First-principles data

Within SevenNet-l3i5 (machine-learned potential), Dion–Jacobson RbLaTa2O7 is found to have a cell volume (11 atoms) of 174.2 Å³ and a volume per atom of 15.84 Å³.
Al3NiPt intermetallic (P3m1) was studied in PBEsol, where its unit-cell volume equals 73.68 Å³ and its number of formula units Z equals 1.
Within MACE-MPA-0 (machine-learned potential), NiPd intermetallic (P-6m2) is found to have a unit cell volume of 26.74 Å³, a number of formula units Z of 1 and a volume per atom of 13.37 Å³.
Within r2SCAN, Sc2NiGaO6 (scandium nickel gallium oxide) (R3) is found to have a cell volume V (hexagonal axes) of 314.2 Å³ and a number of atoms in the cell of 30.